First-principles data

Formula & Space group & Theory & Result \\
\hline
Ta$_9$WRe$_3$Ru$_2$ & I4mm & r2SCAN & conventional cell volume (Z = 2) 495.0 Å³; volume per atom 16.50 Å³ \\
Rb3ThF7 & Cm & r2SCAN & conventional cell volume (22 atoms) 484.7 Å³ \\
Mg$_6$MnPt$_5$ & Immm & r2SCAN & conventional cell volume 379.0 Å³; number of formula units Z 2 \\
Ti$_3$VC$_2$N$_2$ & Cmmm & PBEsol & conventional cell volume 148.6 Å³; number of atoms in the cell 16 \\
Tb4P3 & R-3m & r2SCAN+D4 & conventional cell volume (hexagonal axes) 528.4 Å³; number of atoms in the cell 21 \\
Mg$_3$Zn$_2$CdSe$_6$ & P31m & MACE-MPA-0 (machine-learned potential) & conventional cell volume 318.0 Å³; number of atoms in the cell 12; volume per atom 26.50 Å³ \\
Al$_2$B$_3$P$_4$As & R3m & r2SCAN+SOC & conventional cell volume (hexagonal axes, 30 atoms) 464.3 Å³ \\
Bi$_2$IrO$_5$ & C2/m & r2SCAN+rVV10 & conventional cell volume (32 atoms) 436.2 Å³ \\